According to r2SCAN+rVV10, C3H5F5N2Ti in #2 has an energy of formation of -1.48 eV/atom.
According to r2SCAN+rVV10 shifted to the HSE06 gap, SrHgSiS4 in Ama2 has an onset of direct absorption at 1 per μm of 3.47 eV, a theoretical onset above band gap of 0.53 eV, an onset of direct absorption at 10 per μm of 3.67 eV, a direct absorption at 589 nm of 0.00 per μm and an efficiency of an ideal solar cell 0.5 μm thick by direct absorption of 1.2 %.
At the r2SCAN + SOC level, holes in cubic Na3Bi (remark: The undoped crystal's own electrons and holes change the coefficient by 10 μV/K or more up to 10¹⁹ per cm³ at 300 K, up to 10²⁰ at 600 K and up to 10²⁰ at 900 K, and the second set's often at heavier doping and lower temperature too. Those values, of which some even have their sign reversed, hang on the gap, and on giving electrons and holes the same relaxation time. r2SCAN can close a real gap. HSE06 gives these bands no gap) shows a Seebeck coefficient at 600 K (doping 1e+18 per cm³) of -61 μV/K, a Seebeck coefficient at 600 K (doping 1e+19 per cm³) of 15 μV/K, a Seebeck coefficient at 600 K (doping 1e+20 per cm³) of 201 μV/K and a Seebeck coefficient at 600 K (doping 1e+21 per cm³) of 94 μV/K.
According to r2SCAN+rVV10, SiTe2 in #14 (T = 600 K) has a median speed (heat carriers along the best direction) of 0.96 km/s and a median lifetime (heat carriers along the best direction) of 6.4 ps.
At the HSE06 + SOC level, holes in Ba2SrCaSb2O in #71 shows a Seebeck coefficient at 300 K (doping 1e+18 per cm³) of 376 μV/K, a Seebeck coefficient at 300 K (doping 1e+19 per cm³) of 192 μV/K and a Seebeck coefficient at 300 K (doping 1e+20 per cm³) of 58 μV/K.
According to r2SCAN + SOC, holes in ZnMoTeO6 in P21212 has a Seebeck coefficient at 900 K (doping 1e+18 per cm³) of 845 μV/K, a Seebeck coefficient at 900 K (doping 1e+19 per cm³) of 646 μV/K, a Seebeck coefficient at 900 K (doping 1e+20 per cm³) of 448 μV/K and a Seebeck coefficient at 900 K (doping 1e+21 per cm³) of 247 μV/K.
According to PBEsol, Ag2GeSe2Te in #44 has a lowest optical phonon at the zone centre (negative if imaginary) of 23.39 cm⁻¹.
At the r2SCAN level, Hf2Ti3Si4 (hafnium titanium silicide) in #14 shows an absorption of a small sphere in water (400 to 700 nm) of 14 μm²/μm³ and an absorption of a small sphere in water (700 to 1350 nm) of 5.9 μm²/μm³.
According to r2SCAN+rVV10, BaMg2Se3 in Immm has an elastic constant (C11) of 77.3 GPa, an elastic constant (C12) of 25.7 GPa, an elastic constant (C13) of 33.3 GPa, an elastic constant (C22) of 95.0 GPa, an elastic constant (C23) of 35.8 GPa and an elastic constant (C33) of 100 GPa.
According to r2SCAN, NdCrB4 (neodymium chromium boride) in #55 (remark: 4f moments left out) has a log moment slope with log volume of 1.81 and a hydrostatic bulk modulus of 190 GPa.
According to r2SCAN+rVV10, Sr(SH)I in P63mc has a mean electron mass of 0.64 m_e.
According to r2SCAN, the Nb-Ni-Pt compound Nb2NiPt3 in #5 has a bulk modulus of 251 GPa.
According to r2SCAN+rVV10, amorphous Hf44Ba27Si20Al9 oxide (remark: a learned potential made the glass) has a Cahill-Pohl minimum thermal conductivity at 300 K of 0.75 W/(m K), a Cahill-Pohl minimum thermal conductivity at high temperature of 0.81 W/(m K), a longitudinal speed of sound of 4.29 km/s and a transverse speed of sound of 2.26 km/s.
According to r2SCAN+rVV10, Pm-3m PrHg(110) on Fm-3m Cu(111) has a work of separation of 2.46 J/m², a shortest distance across of 2.61 Å and a contact potential of -1.50 eV.
At the r2SCAN level, the Mg-Pt-Zn compound Mg8PtZn2 in #12 shows an elastic constant (C44) of 43.1 GPa, an elastic constant (C55) of 21.2 GPa, an elastic constant (C66) of 27.3 GPa, an elastic constant (C15) of -10.9 GPa, an elastic constant (C25) of -2.4 GPa and an elastic constant (C35) of 9.5 GPa.
At the r2SCAN+rVV10 level, RbLaSe2 (rubidium lanthanum selenide) in #166 (T = 300 K) shows a frequency below which heat is carried (50%) of 53 cm-1 and a frequency below which heat is carried (90%) of 107 cm-1.
At the HSE06 + SOC level, holes in KBO2 in #167 shows a highest power factor over relaxation time (300 K) of 6.2 ×10¹⁰ W/(m K² s), a highest power factor over relaxation time (600 K) of 7.8 ×10¹⁰ W/(m K² s) and a highest power factor over relaxation time (900 K) of 7.2 ×10¹⁰ W/(m K² s).
At the HSE06+D3 level, HfSnS4 in P3m1 (+1.5% uniaxial strain along [1-100]) shows a volume of 23.4 Å³/atom.
At the r2SCAN+rVV10 level, MnNbS4 (manganese niobium sulfide) in #12 shows an interband ε2 (3 eV) of 6.7 and an interband ε2 (5 eV) of 7.8.
According to r2SCAN, ScNbB4 (scandium niobium boride) in #71 has an absorption of a small sphere in water (400 to 700 nm) of 16 μm²/μm³ and an absorption of a small sphere in water (700 to 1350 nm) of 4.9 μm²/μm³.
At the r2SCAN level, La3Cu2 in P4/mbm shows a reflectance (450 nm) of 55 %, a reflectance (550 nm) of 66 %, a reflectance (633 nm) of 69 % and a reflectance (650 nm) of 70 %.
At the r2SCAN+rVV10 level, C3H9Cl2CuNO2 in #14 shows an electrons per atom (filled shells, N 2p) of 2.8, a band centre from the valence band top (filled shells, N 2p) of -4.61 eV, an electrons per atom (filled shells, H 1s) of 0.6, a band centre from the valence band top (filled shells, H 1s) of -5.62 eV, an electrons per atom (filled shells, Cu 3d) of 9.3 and a band centre from the valence band top (filled shells, Cu 3d) of -2.06 eV.
At the r2SCAN+rVV10 level, P4/mmm NbIr(100) on Pbam Bi2Al4O9(010) shows a shortest distance across of 2.03 Å and an interface dipole of 0.80 eV.
At the r2SCAN level, the La-Ni-Zn compound La2Ni2Zn15 in #166 shows a field gradient Vzz (La) of -1.95 ×10²¹ V/m², a field gradient's asymmetry (La) of 0.00, a quadrupole coupling size (La) of 9.71 MHz, a highest NQR line (La) of 2.08 MHz, a field gradient Vzz (Ni) of -1.58 ×10²¹ V/m² and a field gradient's asymmetry (Ni) of 0.00.
At the HSE06 + SOC level, holes in half-Heusler YNiBi shows a Seebeck coefficient at 600 K (doping 1e+18 per cm³) of 11 μV/K, a Seebeck coefficient at 600 K (doping 1e+19 per cm³) of 87 μV/K and a Seebeck coefficient at 600 K (doping 1e+20 per cm³) of 120 μV/K.
At the HSE06 level, Cs2PbCl2At2 in #139 (pressure: 6 GPa) (remark: without LO-TO splitting) shows a top optical phonon of 228 cm-1.
At the optB88-vdW level, Pb2TeCl2 in #166 shows a theoretical band gap of 1.79 eV.
At the r2SCAN level, Mg2NiAu4 in I4/mmm shows a field gradient Vzz (Mg) of 1.66 ×10²¹ V/m², a field gradient's asymmetry (Mg) of 0.39, a quadrupole coupling size (Mg) of 7.97 MHz and a highest NQR line (Mg) of 2.32 MHz.
At the r2SCAN level, LaPdO3 in Pnma shows a mean interband ε2 from 800 to 2500 nm of 5.4.
At the r2SCAN level, a configurationally random alloy of Gd2.667Y0.333GaO6 in #36 shows an interaction parameter of 0.021 eV per shared site, a density of 7.40 g/cm³ and a volume above Vegard's law of 0.0 %.
At the r2SCAN + SOC level, holes in Zr2O(AsO4)2 in #12 shows a highest power factor over relaxation time (300 K) of 9.5 ×10¹⁰ W/(m K² s), a highest power factor over relaxation time (600 K) of 18 ×10¹⁰ W/(m K² s) and a highest power factor over relaxation time (900 K) of 19 ×10¹⁰ W/(m K² s).
According to HSE06, a gallium vacancy in La2GaN3 (lanthanum gallium nitride) in #15 (remark: further charges may be stable) has a transition level above valence band (+3/-3) of 1.25 eV and a transition level below conduction band (+3/-3) of 1.37 eV.